Calculated properties

K4HgO3 in C2/m by HSE06 => theoretical Eg^dir 2.42 eV
CaPt3Ge2 in Imma by r2SCAN => ρ 11.77 g cm⁻³, atomization energy per atom 5.18 eV atom⁻¹, density of states at the Fermi energy 0.32 per eV per atom
RbO in P63/mmc by PBE => mean atomic volume 22 Å^3/atom
ThIn in Pbcm by r2SCAN => ρ 9.76 g cm⁻³, formation energy ΔEcp relative to the most competing phases -17 meV atom⁻¹, atomization energy per atom 4.59 eV atom⁻¹, density of states at the Fermi energy 0.82 per eV per atom
Zr5Ti9S28 in C2/m by r²SCAN+rVV10 (remark: without LO-TO splitting) => highest phonon wavenumber at q = 0 (without LO–TO splitting) 376 cm⁻¹
K3Co4O8 in P4mm by r²SCAN+U => ρ 3.52 g cm⁻³, density of states at the Fermi energy 0.249 per eV per atom
TaSiC2 in P3m1 by r2SCAN => elastic constant C13 114.9 GPa, elastic constant C33 401.4 GPa, elastic constant C44 80.41 GPa, polarization-averaged intraband plasma energy 3.730 eV, intraband plasma frequency ωp (E ∥ ab) 3.796 eV, bare c-axis plasma frequency ωp,c 3.596 eV
CaMg2GaN3 in P63/mmc by r2SCAN => mean atomic volume 13 Å^3/atom